First-principles data

| Formula | Symmetry | Case | Functional | Remark | Result | experiment |
|---|---|---|---|---|---|---|
| RhSb2Ti5(101) surface | I4/mcm, No. 140 | outermost layer Ti, subsurface Sb | DFT-r2SCAN | - | vacuum work function 3.9 eV | - |
| AuIn4La | Cmcm, No. 63 | - | DFT-r2SCAN | - | Vzz(La) 5.79 ×10²¹ V/m²; ηQ(La) 0.19; magnitude of the La quadrupole coupling constant 28.8 MHz; highest nuclear quadrupole resonance frequency of lanthanum 6.16 MHz | - |
| CLa3Tl(111) surface | Pm-3m, No. 221 | outermost layer La3Tl, subsurface C | DFT-r2SCAN | - | vacuum work function 3.0 eV | - |
| BaSrCdSb2 | Cmc21 | - | r2SCAN+rVV10 shifted to the HSE06 gap | - | theoretical absorption onset relative to the band gap 0.25 eV; photon energy at which the direct absorption coefficient reaches 10 μm⁻¹ 2.13 eV; direct absorption coefficient at 589 nm 8.7 per μm; η_max of an ideal 0.5 μm thick solar cell (direct transitions only) 23.1 % | - |
| Ca2Ni3 | Immm | - | DFT-r2SCAN | - | position of the reflectivity dip 410 nm; R at the reflectance dip 45 % | - |
| CuInSeS | Cc | at 300 K | DFT-r2SCAN | - | 50% thermal conductivity accumulation frequency at 100 nm grain size 42 cm⁻¹; 90% thermal conductivity accumulation frequency at 100 nm grain size 78 cm⁻¹ | - |
| BaPd5Ge2 | Immm | - | DFT-r2SCAN | - | magnitude of the Ge quadrupole coupling constant 37.0 MHz; highest nuclear quadrupole resonance frequency of germanium 6.07 MHz | - |
| Ba3Bi4 | Fdd2, No. 43 | - | r2SCAN+rVV10 | - | convex hull distance ΔE_hull 21 meV/atom; cohesive energy Ec 3.38 eV per atom; theoretical density 7.13 g/cm3; formation energy with SOC -0.982 eV per atom | - |
| lithium tetrahydroberyllate | I-42m, No. 121 | - | DFT-r2SCAN | - | energy offset between the first and second valence bands 0.91 eV | - |
| BiRbS2 | R-3m, No. 166 | - | r2SCAN+rVV10 | - | energy offset between the first and second valence bands 0.61 eV | - |
| alpha-quartz silica | P3221, No. 154 | aluminum dopant on a silicon site next to a hydrogen interstitial defect (Al_Si–H_i) | PBE0 | - | binding energy of the complex (energy cost of separating the pair) for Al_Si^{0} + H_i^{+} → (Al_Si–H_i)^{+} 0.63 eV; binding energy of the complex (energy cost of separating the pair) for Al_Si^{-} + H_i^{+} → (Al_Si–H_i)^{0} 1.78 eV | - |
| N10Si7Sr | Pc, No. 7 | free carriers (electrons) | HSE06+SOC | - | S at carrier concentration 1e+18 cm⁻³ and T = 600 K -488 uV/K; S at carrier concentration 1e+19 cm⁻³ and T = 600 K -292 uV/K; S at carrier concentration 1e+20 cm⁻³ and T = 600 K -121 uV/K; S at carrier concentration 1e+21 cm⁻³ and T = 600 K -49 uV/K | - |
| Cl2HRb | I4/mcm, No. 140 | - | DFT (LDA) | - | electron band mass 0.41 mₑ | - |
| AgInSe2 | R3m | holes | r2SCAN+SOC | The undoped crystal's own electrons and holes change the coefficient by 10 μV/K or more up to 10²⁰ per cm³ at 300 K, up to 10²¹ at 600 K and up to 10²¹ at 900 K, and the second set's often at heavier doping and lower temperature too. Those values, of which some even have their sign reversed, hang on the overlap, and on giving electrons and holes the same relaxation time. r2SCAN can close a real gap. HSE06 gives these bands no gap | peak thermoelectric power factor per relaxation time at room temperature 5.4 ×10¹⁰ W/(m K² s); peak thermoelectric power factor per relaxation time at 600 K 12 ×10¹⁰ W/(m K² s); peak thermoelectric power factor per relaxation time at 900 K 15 ×10¹⁰ W/(m K² s) | - |
| La2PtCu | Pmc21 | - | DFT-r2SCAN | - | cell volume per atom 25 A^3/atom | - |
| CaCl6Pa | R-3, No. 148 | - | r2SCAN+rVV10 | - | conduction-band density-of-states effective mass 6.4 mₑ; conduction band effective density of states Nc at room temperature 4.1e+20 cm^-3; separation between the lowest conduction band and the next one of the same spin 0.00 eV; E_CBM(opposite spin) − E_CBM 0.42 eV; hole DOS effective mass 26 mₑ; hole effective density of states (Nv) at room temperature 3.4e+21 cm^-3 | - |
| Bi2In5Te | Cm, No. 8 | - | r2SCAN+rVV10 | - | cell volume per atom 29 A^3/atom | - |
| NaCu2AsSe4 | I-42m | - | DFT-r2SCAN | - | mn* parallel to the (001) plane 0.18 mₑ; me* along c 0.12 mₑ | - |
| Bi2NpRb3Se6 | C2/m, No. 12 | - | r2SCAN+rVV10 | - | Vzz(Bi) -4.40 ×10²¹ V/m²; ηQ(Bi) 0.00; magnitude of the Bi quadrupole coupling constant 44.9 MHz; highest nuclear quadrupole resonance frequency of bismuth 7.49 MHz | - |
| hcp zinc | P63/mmc, No. 194 | - | DFT-r2SCAN | - | ħω_p 9.3 eV; rms Fermi velocity 1.58 ×10⁶ m/s; N(EF) for both spins 0.19 per eV per atom; electron–phonon coupling constant λ 0.46; electron–phonon transport coupling constant λtr 0.47; phonon energy at which the cumulative transport electron-phonon coupling reaches half its total 8.8 meV | plasma energy = 10.01 eV, electron–phonon coupling constant = 0.38 (hcp) |
| As2Ba3Ca3P4 | P-62m, No. 189 | - | r2SCAN+rVV10 | - | convex hull distance ΔE_hull 35 meV/atom; cohesive energy Ec 4.06 eV per atom; theoretical density 3.82 g/cm3 | - |
| ErTe2Tl | R-3m, No. 166 | - | r2SCAN+rVV10 | - | bulk modulus B 37 GPa | - |
| CaMgPt | Pnma, No. 62 | - | DFT-r2SCAN | - | Ca 3d contribution to N(EF) in states per eV per Ca atom 0.26; Pt 5d contribution to N(EF) in states per eV per Pt atom 0.10 | - |
| BiHfMn | P4/nmm, No. 129 | ISPIN = 1 | DFT-r2SCAN | - | heat of formation 0.1 eV per atom | - |
| Au2CuMnO6 | C2/c, No. 15 | - | r2SCAN+U shifted to the HSE06 gap | - | refractive index along the b axis at 589 nm 2.42; refractive index n for 589 nm light polarised at 12° to the c axis 3.14; index of refraction at 589 nm along a principal axis tilted 12° from a 3.56 | - |
| indium tantalate | Pnc2, No. 30 | T/K = 600 | DFT-r2SCAN | - | Λ_median of heat-carrying phonons 23 nm; median speed of heat-carrying phonons 2.7 km/s; median τ of heat-carrying phonons 7.2 ps | - |
| MgSn3Te4 | P4/mmm, No. 123 | - | r2SCAN+rVV10 | - | ε′(633 nm) -13; imaginary permittivity ε″ at 633 nm 36 | - |
| BrCl2In2 | P4/mmm, No. 123 | - | r2SCAN+rVV10 | - | theoretical density 4.03 g/cm3; decomposition energy ΔEd (compound minus competing phases) 134 meV/atom; cohesive energy Ec 2.83 eV per atom; N(EF) 0.17 per eV per atom | - |
| Ba2Se3(001) surface | P-1, No. 2 | 6.5-Å-thick slab | PET-OMAD-S (machine-learned potential) | - | surface energy 0.3 J m-2 | - |
| R-3c Ga2O3(01-12)/Pnma NiSi(001) interface | - | - | r2SCAN+rVV10 | an idealized interface; this method failed its lab check | reciprocal of the frozen-ion interface capacitance per unit area -0.2 m²/F; frozen-ion interfacial contribution to the equivalent oxide thickness -0.1 Å | - |
| a-Al0.5B0.5O1.09N0.27/GaN insulator-semiconductor interface | - | - | r2SCAN with hybrid band edges | a learned potential made the glass | valence band offset (barrier for holes from GaN into Al0.5B0.5O1.09N0.27) 0.581 eV | - |
| Cu2ZnSi0.375Sn0.625S4 | Pmn21, No. 31 | statistically disordered mixed crystal | DFT-HSE06 | - | theoretical energy gap including spin-orbit interaction 1.61 eV; theoretical bowing constant of the band gap 0.69 eV | - |